{"compound": "trigonal BaO8SSeSr", "space_group": "#156", "system": "ε_biax = -1% in the (10-10) plane", "method": "r²SCAN", "lowest optical phonon at the zone centre (negative if imaginary) [cm⁻¹]": -63.45, "mean electronic relative permittivity": 2.447, "long-wavelength refractive index (mean over directions)": 1.564}
{"compound": "monoclinic CuF6Hf", "space_group": "#12", "method": "r²SCAN", "energy above hull [meV/atom]": 47, "cohesive energy [eV/atom]": 5.13, "density [g/cm³]": 4.72, "formation energy with spin-orbit coupling [eV/atom]": -3.186}